Simulation summary

Sn$_{6}$Se$_{5}$S in C2/m by r2SCAN+rVV10 -> absorption of a small sphere in water (400 to 700 nm) 8.3 μm²/μm³, absorption of a small sphere in water (700 to 1350 nm) 2.2 μm²/μm³
TiTaPd in P4/nmm by r2SCAN -> resistivity times mean free path along worst axis 15.1 ×10⁻¹⁶ Ω m²
LaI$_{3}$ in Cmcm, n-type carriers by HSE06+SOC -> Seebeck coefficient at 600 K (doping 1e+18 per cm³) -592 μV/K, Seebeck coefficient at 600 K (doping 1e+19 per cm³) -394 μV/K, Seebeck coefficient at 600 K (doping 1e+20 per cm³) -201 μV/K, Seebeck coefficient at 600 K (doping 1e+21 per cm³) -71 μV/K
Lu2SCl4 in C2/c by HSE06 -> calculated band gap 4.89 eV
orthorhombic OsB$_{2}$, (001) surface plane, terminated by Os over 2 B by r2SCAN -> work function 3.96 eV
Sb$_{2}$AsTe in R$\bar{3}$m by PBEsol+SOC -> plasma energy (a) 9.0 eV, plasma energy (c) 9.0 eV
LaYIrO$_{6}$ in P$\bar{3}$1c by r2SCAN -> volume 14.7 Å³/atom
Cu$_{15}$Ta$_{3}$Nb$_{2}$S$_{20}$ in P$\bar{4}$2m by r2SCAN -> energy above hull 0.0 meV/atom, cohesive energy 4.57 eV/atom, density 4.66 g/cm³, formation energy with spin-orbit coupling -0.718 eV/atom, cohesive energy with spin-orbit coupling 4.52 eV/atom
ilmenite MgTiO$_{3}$, Nb$_{Ti}$ defect by r2SCAN with HSE06 band edges -> zero phonon line (hole capture at charge 0) 4.36 eV, relaxation energy (hole capture at charge 0) 0.96 eV, mean phonon energy (hole capture at charge 0) 72 meV, lower bound on the Huang Rhys factor (hole capture at charge 0) 13.3, classical barrier to nonradiative capture (hole capture at charge 0) 3.01 eV, emission peak if radiative (hole capture at charge 0) 3.40 eV
Cu$_{2}$GaAlSe$_{4}$ in I$\bar{4}$2m, Ga$_{Cu}$ defect by r2SCAN with HSE06 band edges (remark: further charges may be stable) -> transition level above valence band (+2/0) 1.04 eV, transition level below conduction band (+2/0) 0.33 eV
Ba2AuSe in Pmmn by r2SCAN+rVV10 -> formation energy -1.48 eV/atom
Mg$_{2}$Rh$_{3}$Al in Cmmm by r2SCAN -> mean Bader charge (Mg) 1.59 e, mean Bader charge (Rh) -1.70 e, mean Bader charge (Al) 1.92 e
Ba$_{3}$InSb$_{2}$O$_{9}$ in P$\bar{3}$m1 by r2SCAN -> volume 14.6 Å³/atom
Li$_{4}$AgI$_{5}$ in P3m1 by r2SCAN+rVV10 -> calculated least direct gap 2.85 eV, calculated band gap with spin-orbit coupling 2.64 eV
LaScNi$_{2}$Si$_{2}$ in P$\bar{3}$m1 by r2SCAN -> plasma energy 3.8 eV, root mean square Fermi speed 0.49 ×10⁶ m/s, states of both spins at Fermi level 0.41 per eV per atom, electron phonon coupling lambda 0.39, transport electron phonon coupling 0.42, phonon energy below which half of the transport coupling lies 14 meV
Y4Ni2InSn4 in C2/m by r2SCAN -> electrons per atom (filled shells, In 5p) 2.2, band centre from the Fermi level (filled shells, In 5p) -2.81 eV, electrons per atom (filled shells, Sn 5s) 1.3, band centre from the Fermi level (filled shells, Sn 5s) -7.90 eV, electrons per atom (filled shells, Sn 5p) 3.0, band centre from the Fermi level (filled shells, Sn 5p) -2.79 eV
Ti$_{2.25}$Ta$_{0.75}$Ge in I$\bar{4}$, random solid solution by r2SCAN -> mixing energy -16.3 meV/atom, interaction parameter -0.116 eV per shared site, net spin moment 0.00 μB/atom, density 7.81 g/cm³, volume above Vegard's law -0.4 %
MgScNO in P4/mmm by HISS -> volume 10.4 Å³/atom
face-centered cubic Rh(110) contact on hexagonal BN(0001) by r2SCAN+rVV10 with HSE06 band edges (remark: this method failed a lab check: a barrier's change between two metals on one substrate) -> electron barrier 2.51 eV, hole barrier 3.01 eV
Mg$_{5}$Sn$_{2}$Si$_{2}$ in Cmce, Mössbauer hyperfine parameters of 119Sn by r2SCAN -> isomer shift against CaSnO3 or SnO2 (Sn) 2.35 mm/s, quadrupole splitting (Sn) 1.56 mm/s, field gradient Vzz (Sn) -18.7 ×10²¹ V/m², field gradient's asymmetry (Sn) 0.26
La$_{2}$CuTe$_{4}$ in P2$_{1}$/m by r2SCAN+rVV10 -> field gradient Vzz (Cu) 2.68 ×10²¹ V/m², field gradient's asymmetry (Cu) 0.68, quadrupole coupling size (Cu) 14.2 MHz, highest NQR line (Cu) 7.65 MHz
NpSi2 in C2/c, Nb substituting for Np, 1 in 8 by PBEsol -> lattice constant a 5.423 Å, lattice constant b 5.418 Å, lattice constant c 7.524 Å, mean distance from the doped site to its 12 nearest neighbours 2.933 Å, change in volume per atom -2.172 %
R-3m PdCoO2(01-12) on P-4m2 InGaAs2(100) [zincblende (110)] by r2SCAN+rVV10 (remark: this method failed a lab check: work of separation) -> work of separation 1.36 J/m²
CoSe$_{5}$ in P2/m by r2SCAN -> elastic constant (C44) 27.6 GPa, elastic constant (C55) 28.7 GPa, elastic constant (C66) 36.3 GPa, elastic constant (C15) 0.7 GPa, elastic constant (C25) 19.8 GPa, elastic constant (C35) 16.4 GPa